DFT results

| formula | functional | theoretical band gap [eV] | experiment |
|---|---|---|---|
| ilmenite-type sodium bismuthate | LDA | 1.20 | band gap 2.62 eV |